Computed values

1. Mg₂Ti₃Pd₁₉Au₄(001) [No. 12], slab: large: RPBE RPBE ΔE_ads(*H) -0.19 eV, OH adsorption energy (RPBE) 1.18 eV, relative adsorption energy E_ad(H) − E_ad(OH) at the RPBE level -1.36 eV
2. Ac₄GeTe₃(201) [No. 65]: RPBE RPBE ΔE_ads(*H) 0.09 eV, RPBE ΔE_ads(*S) -1.77 eV, RPBE adsorption energy of H relative to that of S 1.85 eV
3. Li₂Tb₂Ni₁₅(101̄1) [No. 166]: RPBE RPBE ΔE_ads(*H) -0.60 eV, CH₃ adsorption energy (RPBE) 0.49 eV, relative adsorption energy E_ad(H) − E_ad(CH₃) at the RPBE level -1.09 eV
4. Ce₁₁Ni₄In₉(110) [No. 65]: RPBE RPBE ΔE_ads(*H) -0.671 eV, CO adsorption energy (RPBE) -2.33 eV, relative adsorption energy E_ad(H) − E_ad(CO) at the RPBE level 1.66 eV
5. LaNi₂Ga₅(103) [No. 71]: RPBE RPBE ΔE_ads(*H) -0.09 eV, RPBE ΔE_ads(*S) -1.28 eV, RPBE adsorption energy of H relative to that of S 1.19 eV
6. FeRh₆Ga₅(100) [No. 65], slab: large: RPBE RPBE ΔE_ads(*H) -0.39 eV, RPBE ΔE_ads(*S) -1.43 eV, RPBE adsorption energy of H relative to that of S 1.04 eV
7. CaZnSi [P-6m2], (0001) surface: RPBE RPBE ΔE_ads(*H) -0.38 eV
8. YPt₃P(111) [No. 99]: RPBE RPBE ΔE_ads(*H) -0.18 eV